Simulation summary

Formula & Symmetry & Functional & Result \\
\hline
Ni$_3$PtGe$_4$ & R3, rhombohedral & PET-OMat-S (machine-learned potential) & unit cell volume (hexagonal axes, Z = 3) 338.0 Å³ \\
half-Heusler BiPtY & - & r²SCAN & volume of the unit cell 301.3 Å³; number of formula units Z 4 \\
Sr$_2$NBr & R-3m, rhombohedral & r²SCAN+rVV10 & cell volume V (hexagonal axes) 290.0 Å³; number of atoms in the cell 12 \\
SnPbBr$_4$ & P4/nmm, tetragonal & rVV10 & volume of the conventional unit cell 374.6 Å³; number of atoms in the cell 12; volume per atom 31.22 Å³ \\
AlGa$_2$InP$_4$ & I-4, tetragonal & r²SCAN & cell volume 345.3 Å³; number of atoms in the cell 16 \\
Na$_3$KO$_2$ & Imma, orthorhombic & r²SCAN & unit cell volume 440.3 Å³; number of atoms in the cell 24; volume per atom 18.34 Å³ \\
Rb$_2$KBP$_2$ & I4/mmm, tetragonal & PBEsol & unit cell volume (Z = 2) 415.7 Å³; volume per atom 34.64 Å³ \\
t-HfO$_2$ & - & PBEsol & conventional cell volume 64.20 Å³; number of formula units Z 2; volume per atom 10.70 Å³ \\
AlPSiS & P3m1 & HSE06+D3 & volume of the conventional unit cell (4 atoms) 86.12 Å³; volume per atom 21.53 Å³ \\
Mg2MoNi9 & R3m & r²SCAN & volume of the unit cell (hexagonal axes) 418.7 Å³; number of atoms in the cell 36 \\
Cd$_3$SeTe$_2$ & Imm2, orthorhombic & MS-B86bl & unit cell volume 401.4 Å³; number of atoms in the cell 12; volume per atom 33.45 Å³ \\
SrSiVBiO$_8$ & P3, trigonal & GAM & unit cell volume (12 atoms) 171.4 Å³ \\
HgZnMgTe$_3$ & Imm2, orthorhombic & PBEsol & conventional cell volume 382.0 Å³; number of formula units Z 2; volume per atom 31.83 Å³ \\
Hg$_5$Mg$_2$Se$_2$Te$_5$ & R3m, rhombohedral & r²SCAN & cell volume (hexagonal axes, Z = 3) 1387 Å³ \\
InHgAsS & R3m, rhombohedral & r²SCAN & unit cell volume (hexagonal axes) 329.3 Å³; number of atoms in the cell 12 \\
RbCsTeF$_4$Br$_2$ & I-4m2, tetragonal & HSE12 & unit cell volume (Z = 2) 543.6 Å³; volume per atom 30.20 Å³ \\